Simulation summary

## antiperovskite Ca3PbO [Pm-3m, no. 221]
r2SCAN meta-GGA results
cell volume: 113.1 Å³
number of formula units Z: 1

## NaCl-type AgF
DFT (PBEsol) results
cell volume (Z = 4): 116.3 Å³
volume per atom: 14.53 Å³

## Ta7Co6 mu phase
r2SCAN meta-GGA results
cell volume (hexagonal axes, Z = 3): 551.9 Å³
volume per atom: 14.15 Å³

## SnSiGe2 [Pmm2]
DFT (PBE) results
cell volume: 104.2 Å³
number of formula units Z: 1

## HfTi3Sn8 [P422, no. 89]
DFT (PBEsol) results
cell volume: 266.8 Å³
number of formula units Z: 1

## CsK2As [Fm-3m]
PET-OMAD-S (machine-learned potential) results
cell volume: 549.7 Å³
number of formula units Z: 4
volume per atom: 34.36 Å³

## Cu2In2SiGeSe8 [C2, no. 5]
SevenNet-0+D3(BJ) (machine-learned potential) results
cell volume: 686.5 Å³
number of formula units Z: 2
volume per atom: 24.52 Å³

## Na2Ba2Te2O9 [P63/mmc]
r2SCAN meta-GGA results
cell volume: 444.6 Å³
number of atoms in the cell: 30

## Cd2Sc3AlO8 [R-3m, no. 166]
SevenNet-l3i5 (machine-learned potential) results
cell volume (hexagonal axes): 535.1 Å³
number of atoms in the cell: 42
volume per atom: 12.74 Å³

## La2BI2 [P-3m1, no. 164]
DFT (PBE) results
cell volume (Z = 1): 184.8 Å³

## LiAl(TeO3)2 [R3, no. 146]
HSE06+D3 results
cell volume (hexagonal axes, 30 atoms): 397.5 Å³

## BaSbCl [Pnma, no. 62]
r²SCAN+D3 results
cell volume (12 atoms): 380.2 Å³

## A15 Mo3Si [Pm-3n]
LAK results
cell volume (Z = 2): 120.6 Å³

## WSeO6 [P6/mmm, no. 191]
DFT-LDA results
cell volume: 325.7 Å³
number of atoms in the cell: 24
volume per atom: 13.57 Å³

## TiTaGe2 [Amm2]
DFT (PBEsol) results
cell volume: 129.0 Å³
number of atoms in the cell: 8
volume per atom: 16.12 Å³

## Cd4SeS3 [Amm2]
r2SCAN meta-GGA results
cell volume: 441.7 Å³
number of formula units Z: 2

## Nb5MoSb2 [P-4m2, no. 115]
r2SCAN meta-GGA results
cell volume: 144.2 Å³
number of formula units Z: 1
volume per atom: 18.03 Å³

## BaPbF6 [P1, no. 1]
r²SCAN+rVV10 results
cell volume: 480.3 Å³
number of atoms in the cell: 32

## Mg6SeSTe4 [Cm, no. 8]
DFT (PBEsol) results
cell volume (Z = 2): 561.3 Å³
volume per atom: 23.39 Å³

## Mg3Ni4In [P4/mmm, no. 123]
r2SCAN meta-GGA results
cell volume: 112.6 Å³
number of formula units Z: 1

## orthorhombic I
rev-vdW-DF2 results
cell volume (8 atoms): 321.6 Å³

## Cs2NdCl5 [Pnma, no. 62]
r²SCAN+rVV10 results
cell volume (32 atoms): 1098 Å³

## Al2SbAs [P-4m2, no. 115]
LAK results
cell volume: 108.1 Å³
number of atoms in the cell: 4

## As [P42/mnm]
DFT-LDA results
cell volume (4 atoms): 77.64 Å³
volume per atom: 19.41 Å³

## gamma-CuBr [F-43m, no. 216]
r²SCAN0 results
cell volume: 184.4 Å³
number of atoms in the cell: 8

## Mo2InGaO6 [Pm, no. 6]
HSE12s results
cell volume (10 atoms): 130.5 Å³
volume per atom: 13.05 Å³

## Pb2Nb2O7 [Fd-3m]
DFT (PBE) results
cell volume (Z = 8): 1262 Å³

## CaLa2TiO6 [R-3, no. 148]
DFT (PBEsol) results
cell volume (hexagonal axes): 401.9 Å³
number of formula units Z: 3

## orthorhombic Y(CO3)(OH)
r2SCAN meta-GGA results
cell volume (28 atoms): 285.0 Å³

## DyNbO4 [C2/c, no. 15]
DFT (PBEsol) results
cell volume: 291.2 Å³
number of formula units Z: 4

## Mn6FeOsIr2 [I41md, no. 109]
r2SCAN meta-GGA results
cell volume: 540.4 Å³
number of formula units Z: 4

## La5Si3 [I4/mcm, no. 140]
LAK results
cell volume: 945.0 Å³
number of atoms in the cell: 32